First-principles data

1. Tl3Ce3GeS8 (space group R-3m): r²SCAN+rVV10 E_above_hull 121 meV/atom, atomization energy per atom 4.59 eV per atom, total DOS at the Fermi energy 0.91 per eV per atom, bare Sommerfeld coefficient 32.2 mJ/(mol K²), theoretical density 5.41 g/cc, formation energy with SOC -1.311 eV per atom